Simulation summary

At the r2SCAN+SOC level, Zn3CdSn8 (space group Pm-3m) shows a cell volume of 310.0 Å³ and a number of formula units Z of 1.